DFT results

## CaCeAg2Br8 (P2/m)
r2SCAN+rVV10 results
unit-cell volume: 367.7 Å³
number of formula units Z: 1
volume per atom: 30.64 Å³